{"formula": "LuRh", "sg": "Pm-3m, no. 221", "xc": "DFT-r2SCAN", "reflectance at 450 nm [%]": 23, "reflectance at 550 nm [%]": 54, "reflectance at 633 nm [%]": 58, "reflectance at 650 nm [%]": 60}
{"formula": "Cd5ZnSSe5", "sg": "R3, no. 146", "case": "ε_biax = +1% in the (0001) plane", "xc": "HSE12s", "remark": "without LO-TO splitting", "highest-frequency Γ mode without LO–TO splitting [cm⁻¹]": 266}